Calculated properties

DFT-LDA run on Bi2S2BrI [Pmm2, orthorhombic] (remark: doubtful: it relaxed to a cell whose proportions differ from the given one's by over 8%) finished: volume of the unit cell = 186.0 Å³, number of formula units Z = 1
GGA-PBE run on ordered CaZr0.5Ti0.5O3 [P4/mmm, tetragonal] finished: volume of the unit cell (10 atoms) = 129.3 Å³, volume per atom = 12.93 Å³
r²SCAN run on SrCuTeO6 [P-31c, trigonal] finished: volume of the unit cell = 244.0 Å³, number of formula units Z = 2
rev-vdW-DF2 run on ordered SnS0.125Se0.375Te0.5 [R-3m, rhombohedral] finished: volume of the unit cell (hexagonal axes, 48 atoms) = 1461 Å³
HSE run on Ba2Sr2P2O [I4/mmm, tetragonal] finished: volume of the unit cell (Z = 2) = 396.8 Å³
r2SCAN+rVV10 run on ScSbTe [Pnma, orthorhombic] finished: volume of the unit cell (Z = 4) = 302.4 Å³, volume per atom = 25.20 Å³
MACE-MPA-0 (machine-learned potential) run on HfCoNiSi2 [Cmme, orthorhombic] finished: volume of the unit cell (Z = 4) = 271.5 Å³
GGA-PBE run on In7P [P-6m2] finished: volume of the unit cell = 209.1 Å³, number of atoms in the cell = 8
rMS-RPBEl run on Ti2Mo2Ru [I4/mmm] finished: volume of the unit cell = 152.4 Å³, number of atoms in the cell = 10, volume per atom = 15.24 Å³
optB86b-vdW run on CsCl-type PdIn finished: volume of the unit cell = 35.06 Å³, number of atoms in the cell = 2, volume per atom = 17.53 Å³
vdW-DF3-opt2 run on BiICl2 [C2, monoclinic] finished: volume of the unit cell (16 atoms) = 574.2 Å³
r²SCAN run on LaF3 [P6_3/mmc, hexagonal] finished: volume of the unit cell (8 atoms) = 110.0 Å³